SrCeBr6 (C2/c) by r2SCAN+rVV10 → effective density of states in the valence band at room temperature 4e+20 cm⁻³, energy separation between the two highest valence bands 0.01 eV
TlEu(SO4)2 (#13) by DFT-r2SCAN → effective density of states in the valence band at room temperature 8e+20 cm⁻³, valence-band separation E_v1 − E_v2 within the VBM spin channel 0.00 eV, E_VBM − E_VBM(opposite spin) 0.18 eV
Ti8O15 (P1) by r2SCAN+U → effective density of states in the valence band at room temperature 3.8e+20 cm⁻³, valence-band separation E_v1 − E_v2 within the VBM spin channel 0.07 eV, E_VBM − E_VBM(opposite spin) 0.11 eV
Yb(SeO3)F (P21/c) by DFT-r2SCAN → effective density of states in the valence band at room temperature 1.2e+20 cm⁻³, valence-band separation E_v1 − E_v2 within the VBM spin channel 0.00 eV, E_VBM − E_VBM(opposite spin) 0.12 eV
Cs2NaGdBr6 (Fm-3m) by r2SCAN+rVV10 → effective density of states in the valence band at room temperature 4.4e+20 cm⁻³, valence-band separation E_v1 − E_v2 within the VBM spin channel 0.00 eV, E_VBM − E_VBM(opposite spin) 0.00 eV
SrPdCr2O8 (#147) by DFT-r2SCAN → effective density of states in the valence band at room temperature 3.3e+20 cm⁻³, valence-band separation E_v1 − E_v2 within the VBM spin channel 0.00 eV, E_VBM − E_VBM(opposite spin) 0.62 eV
Fe7O4(PO4)4 (#2) by r2SCAN+U → effective density of states in the valence band at room temperature 6.8e+20 cm⁻³, valence-band separation E_v1 − E_v2 within the VBM spin channel 0.76 eV, E_VBM − E_VBM(opposite spin) 0.56 eV
Gd2PuO6 (#71) by DFT-r2SCAN → effective density of states in the valence band at room temperature 6.1e+19 cm⁻³, valence-band separation E_v1 − E_v2 within the VBM spin channel 0.36 eV, E_VBM − E_VBM(opposite spin) 0.68 eV
YCr2MoO6 (#146) by r2SCAN+U → effective density of states in the valence band at room temperature 6.7e+20 cm⁻³, valence-band separation E_v1 − E_v2 within the VBM spin channel 0.07 eV, E_VBM − E_VBM(opposite spin) 0.42 eV
PaPuMoO6 (#163) by DFT-r2SCAN → effective density of states in the valence band at room temperature 5.9e+20 cm⁻³, valence-band separation E_v1 − E_v2 within the VBM spin channel 0.01 eV, E_VBM − E_VBM(opposite spin) 2.47 eV
CdRhTeO6 (#163) by DFT-r2SCAN → effective density of states in the valence band at room temperature 3.5e+20 cm⁻³, valence-band separation E_v1 − E_v2 within the VBM spin channel 0.00 eV, E_VBM − E_VBM(opposite spin) 0.18 eV
NaEuSiO4 (Pnma) by DFT-r2SCAN → effective density of states in the valence band at room temperature 6.5e+19 cm⁻³, valence-band separation E_v1 − E_v2 within the VBM spin channel 0.00 eV, E_VBM − E_VBM(opposite spin) 0.55 eV
PtAu2F8 (#14) by DFT-r2SCAN → effective density of states in the valence band at room temperature 5.5e+20 cm⁻³, valence-band separation E_v1 − E_v2 within the VBM spin channel 0.00 eV, E_VBM − E_VBM(opposite spin) 0.24 eV
KLiNbBr6 (C2/c) by r2SCAN+rVV10 → effective density of states in the valence band at room temperature 2.5e+20 cm⁻³, valence-band separation E_v1 − E_v2 within the VBM spin channel 0.00 eV, E_VBM − E_VBM(opposite spin) 1.85 eV
K2MoCl2F4 (#12) by r2SCAN+U → effective density of states in the valence band at room temperature 5.7e+20 cm⁻³, valence-band separation E_v1 − E_v2 within the VBM spin channel 0.00 eV, E_VBM − E_VBM(opposite spin) 1.30 eV
Ba2LaWO6 (P21/c) by r2SCAN+U → effective density of states in the valence band at room temperature 3.9e+20 cm⁻³, valence-band separation E_v1 − E_v2 within the VBM spin channel 0.00 eV, E_VBM − E_VBM(opposite spin) 2.40 eV
Ba3Al2UO8 (#164) by r2SCAN+U → effective density of states in the valence band at room temperature 2.5e+20 cm⁻³, valence-band separation E_v1 − E_v2 within the VBM spin channel 0.30 eV, E_VBM − E_VBM(opposite spin) 2.00 eV
ordered Rb1.5Li0.5PuO3 (#12) by DFT-r2SCAN → effective density of states in the valence band at room temperature 9.5e+19 cm⁻³, valence-band separation E_v1 − E_v2 within the VBM spin channel 0.24 eV, E_VBM − E_VBM(opposite spin) 2.25 eV
Rb2MnPdBr6 (#225) by r2SCAN+U+rVV10 → effective density of states in the valence band at room temperature 2.9e+20 cm⁻³, valence-band separation E_v1 − E_v2 within the VBM spin channel 0.00 eV, E_VBM − E_VBM(opposite spin) 0.35 eV
CdCrPa2O8 (#82) by DFT-r2SCAN → effective density of states in the valence band at room temperature 4.5e+20 cm⁻³, valence-band separation E_v1 − E_v2 within the VBM spin channel 0.17 eV, E_VBM − E_VBM(opposite spin) 1.31 eV
Ra2US4 (#55) by r2SCAN+rVV10 → effective density of states in the valence band at room temperature 3e+20 cm⁻³, valence-band separation E_v1 − E_v2 within the VBM spin channel 0.00 eV, E_VBM − E_VBM(opposite spin) 1.58 eV
CaAg2CoF6 (#14) by r2SCAN+U → effective density of states in the valence band at room temperature 2.3e+21 cm⁻³, valence-band separation E_v1 − E_v2 within the VBM spin channel 0.00 eV, E_VBM − E_VBM(opposite spin) 0.36 eV
Y2MoO5 (Pnma) by r2SCAN+U → effective density of states in the valence band at room temperature 1.4e+20 cm⁻³, valence-band separation E_v1 − E_v2 within the VBM spin channel 0.00 eV, E_VBM − E_VBM(opposite spin) 1.66 eV
Cu3MgV4O14 (#1) by DFT-r2SCAN → effective density of states in the valence band at room temperature 7.8e+20 cm⁻³, valence-band separation E_v1 − E_v2 within the VBM spin channel 0.01 eV, E_VBM − E_VBM(opposite spin) 0.05 eV
AlPaVO6 (P312) by DFT-r2SCAN → effective density of states in the valence band at room temperature 1.5e+20 cm⁻³, valence-band separation E_v1 − E_v2 within the VBM spin channel 0.02 eV, E_VBM − E_VBM(opposite spin) 1.82 eV
Co3Fe(PO4)4 (Pm) by r2SCAN+U → effective density of states in the valence band at room temperature 6.5e+20 cm⁻³, valence-band separation E_v1 − E_v2 within the VBM spin channel 0.00 eV, E_VBM − E_VBM(opposite spin) 0.03 eV
Na3Pu2SbTe6 (#12) by r2SCAN+rVV10 → effective density of states in the valence band at room temperature 1.1e+21 cm⁻³, valence-band separation E_v1 − E_v2 within the VBM spin channel 0.00 eV, E_VBM − E_VBM(opposite spin) 0.01 eV
RbUPuO6 (C2/m) by DFT-r2SCAN → effective density of states in the valence band at room temperature 2.7e+20 cm⁻³, valence-band separation E_v1 − E_v2 within the VBM spin channel 0.00 eV, E_VBM − E_VBM(opposite spin) 0.86 eV
spinel mercury chromite by r2SCAN+U → effective density of states in the valence band at room temperature 1.7e+21 cm⁻³, valence-band separation E_v1 − E_v2 within the VBM spin channel 0.00 eV, E_VBM − E_VBM(opposite spin) 0.90 eV
V2O3(OH) (Pm) by r2SCAN+U → effective density of states in the valence band at room temperature 3.4e+20 cm⁻³, valence-band separation E_v1 − E_v2 within the VBM spin channel 0.23 eV, E_VBM − E_VBM(opposite spin) 2.00 eV
ordered MgW0.5Mo0.5O3 (#14) by r2SCAN+U → effective density of states in the valence band at room temperature 1.8e+20 cm⁻³, valence-band separation E_v1 − E_v2 within the VBM spin channel 0.00 eV, E_VBM − E_VBM(opposite spin) 2.27 eV
PuO2Cl2 (#62) by DFT-r2SCAN → effective density of states in the valence band at room temperature 2.3e+20 cm⁻³, valence-band separation E_v1 − E_v2 within the VBM spin channel 0.00 eV, E_VBM − E_VBM(opposite spin) 0.15 eV